When Al1 Mg1 O4 Sc1 (Imma) is calculated with HSE06, the calculated energy band gap is 5.58 eV.
We ran r2SCAN on Be1 W2 (I4/mcm) and found that its calculated energy band gap is 0.00 eV.
We ran HSE06 on P1 Sb1 Sn1 (Cm) and found that its calculated energy band gap is 0.00 eV.
When Ta2MoAlN2 (P4/nmm) is calculated with HSE06, the calculated energy band gap is 0.00 eV.
When Cu2HgSiSeTe3 (P1) is calculated with WC (remark: doubtful: the gap is so narrow that the bands may be crossed or inverted), the calculated energy band gap is 0.07 eV.
When a (010)-oriented surface of Au1 S2 Sc1 Se1 Sn1 (Cmcm) (21.0 Å thick layer) is calculated with PBEsol, the calculated energy band gap is 0.56 eV.
We ran HSE06 on Ca2 Lu1 N4 Ta1 (P2/c) and found that its calculated energy band gap is 1.82 eV.
We ran TASK on O18 Sn5 Ti4 (P321) and found that its calculated energy band gap is 3.19 eV.
We ran HISS on Po3 Ra2 Sr1 (P-3m1) and found that its calculated energy band gap is 2.37 eV.
We ran HSE06 on Ag3 Li2 O6 Os1 (C2/m) and found that its calculated energy band gap is 1.05 eV.
We ran r2SCAN on Nb2 Rh9 V1 (P4/mmm) and found that its calculated energy band gap is 0.00 eV.
We ran r2SCAN on Ga7 Mg1 Sr2 (P-4m2) and found that its calculated energy band gap is 0.00 eV.